Simulation summary

With r2SCAN+U, we obtain for the (110) face of perovskite potassium trifluoronickelate [Pm-3m] (half a plane of F termination above KNiF) an outer atoms move out from slab middle (F) of -0.26 Å.
With r2SCAN+rVV10, we obtain for antimony(V) fluoride [C2/c] a shear modulus of 17 GPa and a Young's modulus of 40 GPa.
Calculations on In3GaNAs3 [Amm2] with DFT-HSE06 yield a lowest optical phonon at the zone centre (negative if imaginary) of -123.7 cm⁻¹.
With r2SCAN+rVV10, we obtain for the (11-1) face of InAs2Se6 [C2/c] (Se termination above Se and AsSe2) a surface energy of 0.2 J/m2.